Simulation summary

* zirconium silicon sulfide (ZrSiS) (space group P4/nmm): r2SCAN S_vib(50 K) 2.1 J/(mol K), S_vib(100 K) 13.5 J/(mol K), S_vib(200 K) 43.5 J/(mol K), S_vib(298 K) 68.1 J/(mol K), S_vib(600 K) 116.7 J/(mol K), S_vib(1000 K) 154.2 J/(mol K)
* Nb4GaC2 (space group R-3m), -1% uniaxial strain along [11-20]: PBEsol+DMFT electronic specific-heat coefficient γ 8.239 mJ/(mol K²)
* La2MgNi2 (space group Cmmm): r2SCAN E above hull 0.0 meV atom⁻¹, cohesive energy 4.03 eV/atom, density of states at the Fermi level 0.77 per eV per atom, Sommerfeld constant without mass enhancement 9.10 mJ/(mol K²), theoretical density 5.91 g/cc
* La2Au4Ge3Bi (space group P-4m2): r2SCAN E above hull 55 meV atom⁻¹, cohesive energy 4.13 eV/atom, density of states at the Fermi level 0.34 per eV per atom, Sommerfeld constant without mass enhancement 8.1 mJ/(mol K²), theoretical density 10.94 g/cc, formation energy E_f calculated with spin–orbit coupling (SOC) -0.590 eV/atom
* Ba4AuAsO (space group Cmcm): r2SCAN+rVV10 E above hull 54 meV atom⁻¹, cohesive energy 4.14 eV/atom, density of states at the Fermi level 0.32 per eV per atom, Sommerfeld constant without mass enhancement 5.25 mJ/(mol K²), theoretical density 6.11 g/cc, formation energy E_f calculated with spin–orbit coupling (SOC) -1.482 eV/atom
* YPtGa2 (space group Cmcm): r2SCAN E above hull 0.0 meV atom⁻¹, cohesive energy 4.89 eV/atom, density of states at the Fermi level 0.35 per eV per atom, Sommerfeld constant without mass enhancement 3.28 mJ/(mol K²), theoretical density 9.60 g/cc, formation energy E_f calculated with spin–orbit coupling (SOC) -1.008 eV/atom
* La3FeO6 (space group Cmc2_1): a learned potential, quasi-harmonic to first order, at constant pressure, without any electrons' part, on a structure that the potential relaxed and DFT didn't heat capacity at constant pressure at 300 K by a learned potential 209 J/(mol K)
* ZrRhPdGa (space group F-43m): r2SCAN E above hull 80 meV atom⁻¹, cohesive energy 5.31 eV/atom, density of states at the Fermi level 0.66 per eV per atom, Sommerfeld constant without mass enhancement 6.24 mJ/(mol K²), theoretical density 9.58 g/cc
* amorphous As27Ge18Se55: r2SCAN+rVV10 (remark: a learned potential made the glass) phonon entropy at 300 K 4.82 k_B per atom, ZPE 27.9 meV atom⁻¹
* Y3Ag2Al7 (space group R-3m): r2SCAN heat capacity at constant volume (50 K) 65 J/(mol K), heat capacity at constant volume (100 K) 163 J/(mol K), heat capacity at constant volume (200 K) 248 J/(mol K), heat capacity at constant volume (298 K) 275 J/(mol K), heat capacity at constant volume (600 K) 293 J/(mol K), heat capacity at constant volume (1000 K) 296 J/(mol K)
* Ni2CoSe4 (space group C2/m): r2SCAN E above hull 69 meV atom⁻¹, cohesive energy 3.76 eV/atom, density of states at the Fermi level 0.37 per eV per atom, Sommerfeld constant without mass enhancement 6.16 mJ/(mol K²), theoretical density 7.00 g/cc
* Ti4Al (space group I4/mmm): PBEsol+DMFT electronic specific-heat coefficient γ 19.500 mJ/(mol K²)
* Ni2Zn3In (space group P6/mmm): r2SCAN E above hull 88 meV atom⁻¹, cohesive energy 2.82 eV/atom, density of states at the Fermi level 0.45 per eV per atom, Sommerfeld constant without mass enhancement 6.36 mJ/(mol K²), theoretical density 8.36 g/cc
* amorphous C:H (44 at.% H, mass density 1.779 g cm⁻³): r2SCAN+rVV10 (remark: a learned potential made the glass) phonon entropy at 300 K 0.649 k_B per atom, ZPE 231 meV atom⁻¹
* TiVS2 (space group P-31m): PBEsol+DMFT electronic specific-heat coefficient γ 10.004 mJ/(mol K²)
* Mg7Rh2In2 (space group Immm): r2SCAN E above hull 57 meV atom⁻¹, cohesive energy 2.80 eV/atom, density of states at the Fermi level 0.33 per eV per atom, Sommerfeld constant without mass enhancement 8.7 mJ/(mol K²), theoretical density 4.64 g/cc
* FeCo2Al3 (space group P4/mmm), (110) surface, 6.0 Å film: PBEsol+DMFT electronic specific-heat coefficient γ 101.88 mJ/(mol K²)
* NiSn4 (space group I4/mmm): PBEsol+DMFT electronic specific-heat coefficient γ 6.045 mJ/(mol K²)
* NbFeB (space group P-62m): r2SCAN E above hull 62 meV atom⁻¹, cohesive energy 6.27 eV/atom, density of states at the Fermi level 0.40 per eV per atom, Sommerfeld constant without mass enhancement 2.85 mJ/(mol K²), theoretical density 7.94 g/cc
* LiTi2N3 (space group Immm): a learned potential, quasi-harmonic to first order, at constant pressure, on a structure that the potential relaxed and DFT didn't heat capacity at constant pressure at 300 K by a learned potential 110.4 J/(mol K)
* amorphous Ni63Al29Ta8: r2SCAN (remark: a learned potential made the glass; some cells are partly ordered) phonon entropy at 300 K 3.44 k_B per atom, ZPE 39.9 meV atom⁻¹
* HfSe (space group P63/mmc): r2SCAN E above hull 135 meV atom⁻¹, cohesive energy 5.64 eV/atom, density of states at the Fermi level 0.28 per eV per atom, Sommerfeld constant without mass enhancement 1.30 mJ/(mol K²), theoretical density 11.14 g/cc, formation energy E_f calculated with spin–orbit coupling (SOC) -1.193 eV/atom
* LiCrAsO (space group Pmma): r2SCAN E above hull 220 meV atom⁻¹, cohesive energy 3.93 eV/atom, density of states at the Fermi level 0.10 per eV per atom, Sommerfeld constant without mass enhancement 0.96 mJ/(mol K²), theoretical density 4.40 g/cc
* Sc2Au6Zn (space group P42/mnm): r2SCAN E above hull 43 meV atom⁻¹, cohesive energy 3.95 eV/atom, density of states at the Fermi level 0.36 per eV per atom, Sommerfeld constant without mass enhancement 7.65 mJ/(mol K²), theoretical density 14 g/cc, formation energy E_f calculated with spin–orbit coupling (SOC) -0.620 eV/atom